## USbTe in P4/nmm
DFT-PBEsol results
unit cell volume: 159.2 Å³
number of formula units Z: 2
volume per atom: 26.53 Å³

## FeNiGe in F-43m
DFT-r2SCAN results
unit cell volume: 170.0 Å³
number of atoms in the cell: 12

## Sr2RhPtSi2 in P-4m2
DFT-PBEsol results
unit cell volume (Z = 1): 138.4 Å³

## AuCdCuZn in F-43m
DFT-r2SCAN results
unit cell volume: 249.2 Å³
number of atoms in the cell: 16
volume per atom: 15.58 Å³

## zincblende cadmium telluride
DFT-PBEsol results
unit cell volume (8 atoms): 273.3 Å³

## ordered MgS0.5Te0.5 in R3m
PET-MAD-S 1.6 (machine-learned potential) results
unit cell volume (hexagonal axes): 333.1 Å³
number of atoms in the cell: 12

## LiAgIn2Se4 in P2221
r²SCAN+rVV10 results
unit cell volume: 428.5 Å³
number of formula units Z: 2

## NiTa2Se2S3 in C2/m
r²SCAN+rVV10 results
unit cell volume: 595.2 Å³
number of formula units Z: 4

## Sr2PdPtN in P4/mmm
DFT-r2SCAN results
unit cell volume: 109.5 Å³
number of formula units Z: 1
volume per atom: 21.89 Å³

## magnesium tantalate in Pbcn
PBE0 results
unit cell volume: 409.0 Å³
number of atoms in the cell: 36

## carbon in Fd-3m
PET-MAD-S 1.6 (machine-learned potential) results
unit cell volume (8 atoms): 44.98 Å³
volume per atom: 5.623 Å³

## SrPtAs2 in Cmcm
PET-OMat-S (machine-learned potential) results
unit cell volume: 359.9 Å³
number of formula units Z: 4

## Fe2CoNi in P4/mmm
PET-OMat-S (machine-learned potential) results
unit cell volume: 45.80 Å³
number of atoms in the cell: 4

## AgAuF8 in C2/c
DFT-PBE results
unit cell volume (Z = 4): 650.4 Å³

## Zr6TiAs2 in P-62m
DFT-r2SCAN results
unit cell volume: 184.5 Å³
number of atoms in the cell: 9

## ordered Hf0.2Ti0.8S0.6Se1.4 in P3m1
r²SCAN+D3(BJ) results
unit cell volume: 324.9 Å³
number of atoms in the cell: 15
volume per atom: 21.66 Å³

## ordered Ga0.125Sc0.875N in R-3m
DFT-PBEsol results
unit cell volume (hexagonal axes): 526.3 Å³
number of atoms in the cell: 48

## CsYHgF6 in P312
DFT (LDA) results
unit cell volume (Z = 1): 183.3 Å³
volume per atom: 20.37 Å³

## ordered In0.5Ga0.25Al0.25As in R3m
DFT-PBE results
unit cell volume (hexagonal axes): 637.5 Å³
number of atoms in the cell: 24
volume per atom: 26.56 Å³

## CsCuSi2 in P42/mmc
DFT-HSE06 results
unit cell volume (8 atoms): 402.5 Å³

## Hg3Zn4Te7 in I-4m2
Stillinger-Weber (force field) results
unit cell volume (Z = 2): 855.4 Å³

## wurtzite zinc telluride in P63mc
PET-OMAD-S (machine-learned potential) results
unit cell volume (Z = 2): 112.1 Å³
volume per atom: 28.02 Å³

## HfSnSSe3 in P3m1
r²SCAN+D3(BJ) results
unit cell volume: 149.0 Å³
number of atoms in the cell: 6

## RuNiSi4 in P4/mmm
DFT-PBE results
unit cell volume: 85.59 Å³
number of formula units Z: 1
volume per atom: 14.27 Å³

## CaSn4 in I4/mmm
PET-MAD-S 1.6 (machine-learned potential) results
unit cell volume: 301.0 Å³
number of atoms in the cell: 10

## ordered HgS0.5Se0.5 in Pmm2
DFT-PBEsol results
unit cell volume: 324.6 Å³
number of atoms in the cell: 12

## TaZnGa2 in I-4m2
DFT-r2SCAN results
unit cell volume (8 atoms): 123.7 Å³

## Ga3AlSbP3 in Pm
DFT-HSE06 results
unit cell volume: 178.8 Å³
number of atoms in the cell: 8

## T2-MgAl2C2 in P-3m1
DFT (LDA) results
unit cell volume: 55.54 Å³
number of atoms in the cell: 5

## V2CGe in C2/m
SevenNet-0 (machine-learned potential) results
remark: doubtful
unit cell volume: 96.10 Å³
number of atoms in the cell: 8

## Fe4Co2NiPd in Pmma
PET-OMat-S (machine-learned potential) results
remark: doubtful: it relaxed to a cell whose proportions differ from the given one's by over 8%
unit cell volume (16 atoms): 193.4 Å³

## alpha-germanium monotelluride
r²SCAN+rVV10 results
unit cell volume (hexagonal axes): 163.0 Å³
number of formula units Z: 3